Simulation summary

HSE06 hybrid DFT gives Na4RaP2 (R-3m) (-1% uniaxial strain along [1-100]) a mean ε_trans of 0.247 %.

HSE06 hybrid DFT predicts that tetragonal CdSnZn₂Te₄ (I4̄, no. 82) (-1.5% [001] uniaxial strain) has a mean ε_trans of 0.581 %.

r2SCAN meta-GGA predicts that tetragonal yttrium dicarbide (I4/mmm, no. 139) (+2% [110] uniaxial strain) has a mean ε_trans of -0.246 %.

r2SCAN meta-GGA gives tetragonal Fe₂CrCSn (P4/mmm, no. 123) (+3% [001] uniaxial strain) a mean ε_trans of -0.260 %.